AgAl3Y2 [Fmmm] by r²SCAN → energy above the convex hull 30 meV/atom, energy of cohesion 4.14 eV atom⁻¹, Fermi-level density of states 0.57 per eV per atom, bare electronic specific heat coefficient γ 8.04 mJ/(mol K²), ρ_calc 4.71 g/cm³
CoTaTe2 [P2_1/c] by PBEsol+DMFT → Sommerfeld coefficient γ 6.780 mJ/(mol K²)
MnO8PbS2 [P4_32_12] by r²SCAN+U → vibrational contribution to the entropy at 50 K 34 J/(mol K), vibrational contribution to the entropy at 100 K 91 J/(mol K), vibrational contribution to the entropy at 200 K 186 J/(mol K), vibrational contribution to the entropy at 298 K 259 J/(mol K), vibrational contribution to the entropy at 600 K 421 J/(mol K), vibrational contribution to the entropy at 1000 K 560 J/(mol K)
Fe2Y3Zn [P4/mmm] by PBEsol+DMFT → Sommerfeld coefficient γ 59.040 mJ/(mol K²)
Dy2S3 [Pnma] by r²SCAN → constant-volume heat capacity (Cv, 50 K) 31.5 J/(mol K), constant-volume heat capacity (Cv, 100 K) 71.0 J/(mol K), constant-volume heat capacity (Cv, 200 K) 105.0 J/(mol K), constant-volume heat capacity (Cv, 298 K) 115.0 J/(mol K), constant-volume heat capacity (Cv, 600 K) 122.0 J/(mol K), constant-volume heat capacity (Cv, 1000 K) 124.0 J/(mol K)
GeMg2 [Pnma] by GGA-PBEsol → frequency of the lowest Γ-point optical mode (negative values denote imaginary frequencies) 60.67 cm⁻¹, coefficient of linear expansion at room temperature averaged over the three principal axes 20.18 ×10⁻⁶ K⁻¹, overall Grueneisen parameter (T = 300 K) 1.693, constant-pressure heat capacity at room temperature 72.69 J/(mol K), entropy at 298.15 K 97.74 J/(mol K); vs expt.: GeMg2 (Fm-3m): linear thermal expansion coefficient = 15 10⁻⁶/K (300 K), Grüneisen parameter = 1.38 (high-temperature value, thermal expansion), heat capacity = 69.62 J/(mol K) (300 K), standard entropy = 20.67 cal/(mol K) (298 K)
La6S3Sb2Te [C2/m] by r²SCAN+rVV10 → energy above the convex hull 48 meV/atom, energy of cohesion 5.58 eV atom⁻¹, Fermi-level density of states 0.42 per eV per atom, bare electronic specific heat coefficient γ 12.0 mJ/(mol K²), ρ_calc 6.08 g/cm³, formation energy with SOC -2.022 eV atom⁻¹
SiAlON glass (32.5 at.% Si, 3.6 at.% Al, 51.1 at.% O and 12.8 at.% N) by r²SCAN+rVV10 (remark: a learned potential made the glass) → S_vib at room temperature 1.53 k_B per atom, ZPVE 105 meV/atom